Simulation summary

Compound & Symmetry & System & Method & Formation enthalpy [eV per atom] & measured \\
\hline
Nb7Pt & R-3m & - & r²SCAN & -0.2 & - \\
CsCl-type OsTi & - & - & r²SCAN & -0.8 & - \\
ZnO$_{0.923}$S$_{0.077}$ & F$\bar{4}$3m & random alloy & r²SCAN & -1.6 & - \\
TlInTe & P3m1 & - & r2SCAN+rVV10 & -0.3 & - \\
C$_{16}$H$_{12}$BrMnN$_{2}$O$_{3}$S & P$\bar{1}$ & - & r2SCAN+rVV10 & -0.2 & - \\
MgMnPa2O8 & C2 & - & r²SCAN & -3.2 & - \\
AuNaS$_{3}$ & C2/c & - & r²SCAN & -0.4 & - \\
CuF$_{6}$MgZn & P4$_{2}$nm & - & r²SCAN & -2.7 & - \\
Pd$_{3}$Sn & Fm$\bar{3}$m & - & PET-MAD-S 1.6 (machine-learned potential) & -0.5 & - \\
Ag$_{4}$BiSn$_{3}$Sr$_{2}$ & P$\bar{4}$m2 & - & r²SCAN & -0.4 & - \\
half-Heusler CuMgSb & - & - & PBEsol & -0.3 & - \\
ErFeIr & Imma & - & r²SCAN & -0.7 & - \\
Ba$_{3}$CoO$_{6}$ & C2/m & - & HSE06 & -1.7 & - \\
ZnO & P42/mnm & - & r2SCAN+rVV10 & -1.6 & ZnO (wurtzite, P63mc): formation enthalpy = -350 kJ/mol (300 K) \\
GaYZn & Imm2 & - & r²SCAN & -0.6 & - \\
CdGdPd$_{2}$ & P6$_{3}$/mmc & - & r²SCAN & -0.7 & - \\
C$_{13}$H$_{6}$F$_{5}$N & P$\bar{1}$ & - & r2SCAN+rVV10 & -0.3 & - \\
Rb3U2PuO9 & P3m1 & - & r2SCAN+U & -3.0 & - \\
Al$_{7}$Ga$_{12}$Mg & R$\bar{3}$ & - & r²SCAN & 0.1 & - \\
Fe$_{4}$Ge$_{4}$Zr$_{3}$ & Immm & - & r²SCAN & -0.5 & - \\
Hf$_{3}$Se$_{2}$ & I4/mmm & - & r2SCAN+rVV10 & -1.1 & - \\
BaGaSbO5 & C2/c & - & r²SCAN & -2.2 & - \\
CaFe$_{3}$KNa$_{3}$O$_{16}$P$_{4}$ & Pm & - & r²SCAN & -2.3 & - \\
CdCl2-type cobaltous chloride & R$\bar{3}$m & - & r2SCAN+rVV10 & -1.1 & formation enthalpy = -312.5 kJ/mol (hexagonal, 298 K) \\